DFT results

VZn2 [I4/mmm], (107) surface by r2SCAN → γ$_{surf}$ 1.69 J m-2
CoPt6In [P4/mmm] by r2SCAN → bandgap calculated with spin–orbit coupling (SOC) 0.00 eV
intermetallic LaMgIrZn$_2$ [Imm2, orthorhombic] by r2SCAN → d$_{NN}$(Ir–Zn) 2.53 Å, Zn–Zn nearest-neighbor distance 2.69 Å, d$_{NN}$(Mg–Zn) 2.71 Å, d$_{NN}$(La–Ir) 3.02 Å
intermetallic TbNiIn [P$\bar{6}$2m, hexagonal] by r2SCAN → bare Drude plasma energy 3.67 eV, unscreened plasma energy (minimum over polarisation directions) 2.99 eV, lowest plasmon energy 13.86 eV, solar-weighted absorptance of an optically thick sample 44 %, visible transmittance T$_{vis}$ at a film thickness of 10 nm 22 %, hyperbolic bandwidth 0.00 eV
Sr$_3$AlO$_4$F [I4/mcm, tetragonal] by r2SCAN → E$_{form}$ -3.35 eV atom⁻¹
intermetallic MgZr$_4$Pd [P4/mmm, tetragonal] by r2SCAN → CIELAB lightness L* 82, redness (a*) 1, b* value 1, chroma (C*$_{ab}$) 2
Rb2Ni3S4 [Fmmm], (110) surface, 7.5 Å film by WC → largest single-site spin moment (m$_{max}$) 0.582 μ_B
TbNbO$_4$ (terbium niobium oxide) [P2/c, monoclinic] by r2SCAN, Reuss's bound at 300 K → Reuss bulk modulus K$_R$ at 300 K (r2SCAN) 157.2 GPa
Bi$_2$O$_3$ (bismuth oxide) [C2/c, monoclinic], (10$\bar{1}$)-oriented surface by r2SCAN+rVV10 → surface IP 5.17 eV
Ca$_2$MgSbN [P4/mmm, tetragonal] by r2SCAN+SOC (remark: The undoped crystal's own electrons and holes change the coefficient by 10 μV/K or more up to 10¹⁹ per cm³ at 300 K, up to 10¹⁹ at 600 K and up to 10²⁰ at 900 K, and the second set's often at heavier doping and lower temperature too. Those values hang on the gap, and on giving electrons and holes the same relaxation time. r2SCAN usually makes a gap too narrow. HSE06 gives these bands a gap of 0.05 eV) → thermopower of the undoped material at 300 K assuming DOS-proportional scattering -32 uV/K, thermopower of the undoped material at 600 K assuming DOS-proportional scattering -7 uV/K, thermopower of the undoped material at 900 K assuming DOS-proportional scattering -10 uV/K
ordered Sn$_{2.5}$Ge$_{0.5}$C$_2$ [Cm, monoclinic] by PBEsol → E$_{form}$ 0.73 eV atom⁻¹
15R-ZnS [R3m], electrons by r2SCAN+SOC → maximum power factor per unit relaxation time (PF/τ) at 300 K 1.8 ×10¹⁰ W/(m K² s), maximum power factor per unit relaxation time (PF/τ) at 600 K 5.0 ×10¹⁰ W/(m K² s), maximum power factor per unit relaxation time (PF/τ) at 900 K 8.8 ×10¹⁰ W/(m K² s)
AgSc2AsSe2 [I-4m2], +2% uniaxial strain along [100] by MACE-MPA-0 (machine-learned potential) → strain energy per atom 1.033 meV/atom, σ (uniaxial, tension positive) 0.569 GPa
Nd$_2$(C$_2$O$_4$)$_3$·6H$_2$O (001) surface [P$\bar{1}$, triclinic], H termination above CO by r2SCAN+rVV10 → perpendicular relaxation of the outermost hydrogen atoms away from the slab's central plane -1.66 Å
LaCo6As4 [P-6m2] by r2SCAN → magnetic moment 0.00 μ_B/atom
intermetallic Y$_2$ScPd$_2$ [P4/mbm, tetragonal] by r2SCAN → V$_{zz}$ at the Pd nucleus -4.26 ×10²¹ V/m², Pd quadrupolar asymmetry parameter η$_Q$ 0.77, magnitude of C$_Q$(Pd) 68.0 MHz, maximum palladium nuclear quadrupole resonance (NQR) frequency 18.7 MHz
MgTeSe$_4$ [P2/c, monoclinic] by HSE06 → E$_{form}$ -0.25 eV atom⁻¹
ordered Ge$_{0.5}$Si$_{0.5}$O$_2$ [Cmmm, orthorhombic], temperature: 300, grain: 20 by r2SCAN → r2SCAN Boltzmann-transport lattice thermal conductivity κ$_l$ along the best-conducting direction at 300 K 68.04 W m-1 K-1, Tr(κ$_L$)/3 of the isotopically pure material at 300 K (BTE, r2SCAN functional) 54.79 W m-1 K-1, four-phonon (4ph) share of scattering among the phonons responsible for heat transport at 300 K from the Peierls–Boltzmann equation in r2SCAN 2.2 %, Λ at κ$_{cum}$/κ$_L$ = 0.5 (r2SCAN phonon BTE, 300 K) 64.2 nm, a-axis lattice thermal conductivity at 300 K (r2SCAN, phonon BTE) 40.62 W m-1 K-1, b-axis κ$_l$ at T = 300 K obtained by solving the BTE with the r²SCAN functional 48.35 W m-1 K-1
monoclinic Dy$_2$O$_3$ [C2/m, monoclinic], at 300 kelvin by r2SCAN → phonon frequency below which 50% of the heat is carried for a grain size of 100 nm 80 cm⁻¹, phonon frequency below which 90% of the heat is carried for a grain size of 100 nm 211 cm⁻¹
Sn(S$_{1-x}$O$_x$)$_2$ (x = 0.2565) [P$\bar{3}$m1, trigonal], disordered solid solution by HSE06 → computed band gap E$_g$ 2.69 eV
PbPt2S3 [P41212], (103) surface by r2SCAN → γ$_{surf}$ 0.72 J m-2
AgMgInSe$_3$ (silver magnesium indium selenide) [Cm, monoclinic] by r2SCAN+rVV10 → average second-order on-site IFC of Ag atoms 49 N/m, average second-order on-site IFC of Mg atoms 98 N/m, average second-order on-site IFC of In atoms 140 N/m, average second-order on-site IFC of Se atoms 119 N/m
Ba$_4$PI$_5$ [C2/m, monoclinic] by PBEsol → bulk modulus B 13 GPa
La$_6$Ag$_5$Sb (lanthanum silver antimonide) [Immm, orthorhombic] by r2SCAN → magnetization 0.068 T, spin polarization at E$_F$ 32 %